DFT results

Compound	Space group	Theory	Density ρ [g/cm^3]	E_compound − E_competing phases [meV/atom]
MgVO2	I41/amd	r2SCAN+U	4.58	9